Calculated properties

monoclinic gadolinium(III) iodate (P21/c); DFT (r2SCAN); O 2p PDOS per atom integrated over occupied states 4.9; normalized first moment of the occupied O 2p projected density of states about the VBM -2.12 eV
Y4CuTe (Pnma); DFT (r2SCAN); Y 4d PDOS per atom integrated over occupied states 2.2; occupied Y 4d band centre relative to E_F -1.65 eV; Cu 3d PDOS per atom integrated over occupied states 9.6; occupied Cu 3d band centre relative to E_F -3.41 eV; Te 5s PDOS per atom integrated over occupied states 1.6; occupied Te 5s band centre relative to E_F -12.66 eV
tetragonal NbWPt14 (P4/mmm); DFT (r2SCAN); Nb 4d PDOS per atom integrated over occupied states 4.0; occupied Nb 4d band centre relative to E_F -3.99 eV; W 5d PDOS per atom integrated over occupied states 4.7; occupied W 5d band centre relative to E_F -4.02 eV; Pt 5d PDOS per atom integrated over occupied states 8.9; occupied Pt 5d band centre relative to E_F -3.60 eV
Pu4C2Br5 (C2/m); r2SCAN+rVV10; Pu 6d PDOS per atom integrated over occupied states 2.0; Pu 5f PDOS per atom integrated over occupied states 5.4; occupied Pu 5f band centre relative to E_F -1.28 eV; C 2p PDOS per atom integrated over occupied states 3.0; occupied C 2p band centre relative to E_F -3.98 eV; Br 4p PDOS per atom integrated over occupied states 5.1
LiMgVF6 (P42nm); r2SCAN+U; V 3d PDOS per atom integrated over occupied states 2.9; normalized first moment of the occupied V 3d projected density of states about the VBM -2.37 eV; F 2p PDOS per atom integrated over occupied states 5.7; normalized first moment of the occupied F 2p projected density of states about the VBM -4.76 eV
monoclinic Ba8As5 (C2/m); r2SCAN+rVV10; Ba 5p PDOS per atom integrated over occupied states 6.0; occupied Ba 5p band centre relative to E_F -13.85 eV; As 4s PDOS per atom integrated over occupied states 1.8; occupied As 4s band centre relative to E_F -9.35 eV; As 4p PDOS per atom integrated over occupied states 5.0; occupied As 4p band centre relative to E_F -1.41 eV
monoclinic Ba3Sc2Ge4O14 (C2); DFT (r2SCAN); Ba 5p PDOS per atom integrated over occupied states 5.9; normalized first moment of the occupied Ba 5p projected density of states about the VBM -10.44 eV; Sc 3d PDOS per atom integrated over occupied states 1.2; normalized first moment of the occupied Sc 3d projected density of states about the VBM -2.11 eV; Ge 4s PDOS per atom integrated over occupied states 0.5; normalized first moment of the occupied Ge 4s projected density of states about the VBM -7.45 eV
orthorhombic C3H9F6N3O2V2 (P2221); r2SCAN+U+rVV10; N 2p PDOS per atom integrated over occupied states 3.6; normalized first moment of the occupied N 2p projected density of states about the VBM -7.10 eV; H 1s PDOS per atom integrated over occupied states 0.5; normalized first moment of the occupied H 1s projected density of states about the VBM -7.73 eV; F 2p PDOS per atom integrated over occupied states 5.6; normalized first moment of the occupied F 2p projected density of states about the VBM -4.60 eV
monoclinic Mg7Pd2Zn2 (C2/m); DFT (r2SCAN); Pd 4d PDOS per atom integrated over occupied states 9.7; occupied Pd 4d band centre relative to E_F -3.37 eV; Zn 3d PDOS per atom integrated over occupied states 10; occupied Zn 3d band centre relative to E_F -7.46 eV
cubic V3Al2N (P4132); DFT (r2SCAN); V 3d PDOS per atom integrated over occupied states 3.9; occupied V 3d band centre relative to E_F -2.19 eV; Al 3p PDOS per atom integrated over occupied states 2.4; occupied Al 3p band centre relative to E_F -3.80 eV; N 2p PDOS per atom integrated over occupied states 4.1; occupied N 2p band centre relative to E_F -5.71 eV
monoclinic LiCm(CO3)2 (C2/c); DFT (r2SCAN); Cm 6d PDOS per atom integrated over occupied states 1.1; mean energy of filled Cm 6d states referenced to the top of the valence band -4.53 eV; Cm 5f PDOS per atom integrated over occupied states 7.1; mean energy of filled Cm 5f states referenced to the top of the valence band -1.11 eV; C 2p PDOS per atom integrated over occupied states 1.4; normalized first moment of the occupied C 2p projected density of states about the VBM -6.48 eV
tetragonal LiCaSnN (I4mm); DFT (r2SCAN); Sn 5s PDOS per atom integrated over occupied states 1.5; occupied Sn 5s band centre relative to E_F -7.24 eV; Sn 5p PDOS per atom integrated over occupied states 2.7; occupied Sn 5p band centre relative to E_F -2.77 eV; N 2p PDOS per atom integrated over occupied states 4.6; occupied N 2p band centre relative to E_F -2.72 eV
orthorhombic MnAu2 (Cmcm); DFT (r2SCAN); Mn 3d PDOS per atom integrated over occupied states 5.5; occupied Mn 3d band centre relative to E_F -3.53 eV; Au 5d PDOS per atom integrated over occupied states 9.7; occupied Au 5d band centre relative to E_F -4.88 eV
cubic RhCuZnIn (F-43m); DFT (r2SCAN); Rh 4d PDOS per atom integrated over occupied states 8.7; occupied Rh 4d band centre relative to E_F -2.38 eV; Cu 3d PDOS per atom integrated over occupied states 9.8; occupied Cu 3d band centre relative to E_F -3.37 eV; Zn 3d PDOS per atom integrated over occupied states 10; occupied Zn 3d band centre relative to E_F -7.55 eV
Li2Cu2TeO6 (C2/m); r2SCAN+U; O 2p PDOS per atom integrated over occupied states 5.1; normalized first moment of the occupied O 2p projected density of states about the VBM -2.89 eV
NaFe2Cl8 (C2/m); r2SCAN+U+rVV10; Fe 3d PDOS per atom integrated over occupied states 5.8; normalized first moment of the occupied Fe 3d projected density of states about the VBM -5.21 eV; Cl 3p PDOS per atom integrated over occupied states 5.5; normalized first moment of the occupied Cl 3p projected density of states about the VBM -1.51 eV